According to HISS, BeS5Zn4 in No. 119 has a calculated minimum vertical band gap of 4.323 eV, a hole effective mass (harmonic mean over directions) of 0.441 m₀, a Voigt–Reuss–Hill shear modulus of 42.16 GPa, a Young's modulus (Voigt–Reuss–Hill average) of 108.7 GPa, an elastic stiffness constant C11 of 149.7 GPa and an elastic stiffness constant C12 of 37.13 GPa.